Simulation summary

Pa-3 PdSb2(111) on P21/m Ir4Si5(001)
functional: r2SCAN+rVV10
ideal work of separation (W_sep): 2.19 J/m2
closest atomic contact across the interface: 2.35 Å
contact potential difference Φ(PdSb2) − Φ(Ir4Si5): 0.27 eV

β-PbF2(110)/tetragonal AgGaSe2(101) interface
functional: r2SCAN+rVV10
ideal work of separation (W_sep): 0.542 J/m2
closest atomic contact across the interface: 1.86 Å
interface dipole: -1.63 eV

cubic Pd3Sn(110)/α-Po(100) interface, coincidence cell 2
functional: r2SCAN+rVV10
ideal work of separation (W_sep): 2.26 J/m2
closest atomic contact across the interface: 2.74 Å
contact potential difference Φ(Pd3Sn) − Φ(Po): -0.225 eV

Fddd TiSi2(111) on P4/mmm TaRu(101)
functional: r2SCAN+rVV10
ideal work of separation (W_sep): 3.69 J/m2
closest atomic contact across the interface: 2.30 Å
contact potential difference Φ(TiSi2) − Φ(TaRu): -0.02 eV

orthorhombic NiGe(101)/tetragonal MnO2(110) interface
functional: r2SCAN+rVV10
remark: this method failed a lab check: work of separation
ideal work of separation (W_sep): 2.11 J/m2

cubic ScNiSb(100)/trigonal BaMg2P2(10-11) interface
functional: r2SCAN+rVV10
ideal work of separation (W_sep): 1.32 J/m2
closest atomic contact across the interface: 2.16 Å
interface dipole: 1.16 eV

R-3m Sb2Te2Se(0001) on P2/c InTaO4(010)
functional: r2SCAN+rVV10
ideal work of separation (W_sep): 0.426 J/m2
closest atomic contact across the interface: 3.04 Å
interface dipole: -0.450 eV

monoclinic Pt3Si(10-1)/cubic GaAs(110) interface
functional: r2SCAN+rVV10
remark: this method failed a lab check: work of separation
ideal work of separation (W_sep): 1.79 J/m2

rhombohedral KTbS2(10-14)/chalcopyrite CuAlTe2(110) interface
functional: r2SCAN+rVV10
ideal work of separation (W_sep): 0.47 J/m2
closest atomic contact across the interface: 2.27 Å
interface dipole: -1.02 eV

trigonal HfS2(0001)/orthorhombic Si2N2O(110) interface
functional: r2SCAN+rVV10
ideal work of separation (W_sep): 0.298 J/m2
closest atomic contact across the interface: 2.50 Å
interface dipole: -0.947 eV

tetragonal HgCdTe2(100) [zincblende (110)]/cubic InSb(110) interface, coincidence cell 2
functional: r2SCAN+rVV10
ideal work of adhesion: 0.89 J/m2
minimum atom–atom separation across the interface: 2.78 Å
interface dipole: 0.06 eV

monoclinic ZrTe3(001)/triclinic Ca2V2O7(001) interface
functional: r2SCAN+rVV10
remark: this method failed a lab check: work of separation
ideal work of separation (W_sep): 0.34 J/m2

orthorhombic AlInN2(100) [wurtzite (11-20)]/trigonal La2O2S(01-11) interface
functional: r2SCAN+rVV10
ideal work of separation (W_sep): 1.59 J/m2
closest atomic contact across the interface: 1.81 Å
interface dipole: 1.51 eV

P-3m1 ZrTe2(0001) on P42/nmc HfO2(101)
functional: r2SCAN+rVV10
remark: this method failed a lab check: work of separation
ideal work of separation (W_sep): 0.31 J/m2

Fm-3m Pt(111) on P6/mmm ZrB2(0001)
functional: r2SCAN+rVV10
ideal work of separation (W_sep): 6.08 J/m2
closest atomic contact across the interface: 2.58 Å
contact potential difference Φ(Pt) − Φ(ZrB2): 1.17 eV